Simulation summary

B2 YbIn (110)/cubic cobalt monosilicide (110) interface by r2SCAN+rVV10 → ideal work of separation 2.35 J/m², d_min (film–substrate) 2.58 Å, Φ(YbIn) − Φ(CoSi) -1.83 eV
Ge1 Na2 S3 (#14) by r2SCAN shifted to the HSE06 gap → photon energy hν at the 1 per micron onset of direct absorption 3.71 eV, calculated absorption onset relative to the band gap 0.06 eV, photon energy hν at the 10 per micron onset of direct absorption 4.13 eV, direct contribution to the absorption coefficient at 589 nm 0.00 per μm, ideal solar cell efficiency η (thickness L = 0.5 μm, direct absorption) 0.5 %
Ga1 N1, V_Ga by HSE → ε(+/0) − E_v 0.72 eV, E_c − ε(+/0) 2.48 eV, ε(0/-) − E_v 1.42 eV, E_c − ε(0/-) 1.78 eV, ε(-/2-) − E_v 1.83 eV, E_c − ε(-/2-) 1.37 eV
Ba2 Ge3 Mg4 Si1 Sr2 (#107) by PET-OMat-S (machine-learned potential) → transverse sound velocity v_t of the polycrystalline aggregate 2.575 km/s, Debye temperature from elastic constants 278.9 K
F3 In1 (#221), holes by r2SCAN + spin-orbit coupling → S at carrier concentration 1e+18 cm⁻³ and T = 600 K 906 uV/K, S at carrier concentration 1e+19 cm⁻³ and T = 600 K 708 uV/K, S at carrier concentration 1e+20 cm⁻³ and T = 600 K 509 uV/K, S at carrier concentration 1e+21 cm⁻³ and T = 600 K 311 uV/K
Cd2 Mg1 O3 (#156) by GGA-PBEsol → minimum optical phonon frequency ω_min at the Γ point (imaginary modes negative) 38.08 cm^-1, κ_l,avg (300 K) 12.69 W m⁻¹ K⁻¹, lattice contribution to the thermal conductivity normal to the c axis at 300 K 15.00 W m⁻¹ K⁻¹, c-axis lattice thermal conductivity at 300 K 8.081 W m⁻¹ K⁻¹, average lattice thermal conductivity of the isotopically pure crystal at 300 K 13.21 W m⁻¹ K⁻¹
alpha-VIr by r2SCAN-L → magnetic moment per atom 0.00 μB per atom
P2 Pt1 (#58), T = 300 K by r²SCAN → upper cut-off frequency enclosing 50% of the integrated spectral thermal conductivity κ(ω) 87 cm^-1, upper cut-off frequency enclosing 90% of the integrated spectral thermal conductivity κ(ω) 145 cm^-1
Cl5 Cs2 Dy1 (#62) by r2SCAN+rVV10 and r2SCAN → vibrational frequency with the highest IR intensity 250 cm^-1, integrated molar absorption coefficient of the strongest IR band 205 km/mol, summed IR intensity ΣI_IR 1054 km/mol, highest LO frequency of the IR-active modes 300 cm^-1
La2 O6 Sr1 Zr1 (#146) by r²SCAN → largest linear electro-optic coefficient 3.90 pm/V, largest EO figure of merit n³r 32.9 pm/V, maximum n³r/ε with ε along the applied field 1.70 pm/V
B1 V2 (#87), (101) slab by r²SCAN → workfunction 3.57 eV
Sc2ZnGa8 (P4/mmm) by r²SCAN → modulus of elasticity in shear 22.1 GPa, Young's modulus E 60.6 GPa, Poisson's ratio σ 0.37, ρ_calc 6.21 g/cm^3, bulk modulus of elasticity 77.4 GPa, A^U 3.9
Cu2 Pt3 (#166) by GGA-PBEsol → mean density of states in a window of roughly ±0.2 eV centred on E_F 0.826 states/eV per atom
Mg2 Pd3 Sn2 (#160) by r²SCAN → compression modulus 103 GPa
Fe2 Ga1 Zr1 (#225), at the lattice parameters of TiFe₂Ga by DFT-LDA (remark: doubtful: a control may not isolate what it is meant to, or may not be quite as described) → magnetic moment per atom 0.16 μB per atom
Cs2 O3 Pb1 (#63), holes by HSE06 + spin-orbit coupling → S at carrier concentration 1e+18 cm⁻³ and T = 900 K 744 uV/K, S at carrier concentration 1e+19 cm⁻³ and T = 900 K 545 uV/K, S at carrier concentration 1e+20 cm⁻³ and T = 900 K 347 uV/K, S at carrier concentration 1e+21 cm⁻³ and T = 900 K 149 uV/K
Zr5S8 (R-3m) by r²SCAN → density of states at the Fermi level 0.36 per eV per atom
H14 N4 O6 Ru1 S2 (#14) by r2SCAN+rVV10 → electron effective mass 0.61 mₑ
P4/nmm SrHCl(001) on Pm-3m BaSnO3(100) by r2SCAN+rVV10 → ideal work of separation 0.733 J/m², d_min (film–substrate) 2.58 Å, interfacial dipole -0.235 eV
rhombohedral cesium dichloroiodide (10-11)/cubic lead selenide (110) stack by r2SCAN+rVV10 with HSE06 band edges → ΔE_v (CsICl₂ relative to PbSe) -1.78 eV, ΔE_c (CsICl₂ relative to PbSe) 1.12 eV
Cd2RhO4 (Pbam) by r²SCAN → NN Rh–O separation 1.99 Å, NN Cd–O separation 2.27 Å
cubic inverse perovskite Ca₃GeO, C_O, dopant: C, 14.3% by r²SCAN → cell parameter a 4.738 Å, average distance from the dopant site to its 6 nearest neighbors 2.379 Å, relative variation of the volume per atom 2.167 %
silicon (001) contacted by Nb₃Ga₂ by r²SCAN → interface energy E_int 1.20 J/m²
YSc2Mg2 (Cmcm) by GGA-PBEsol → magnetic moment per atom 0.00 μB per atom